Q: What does r²SCAN give for CsScSe₂ in R3̄m, No. 166?
A: The total magnetic moment is 0.00 μB per formula unit.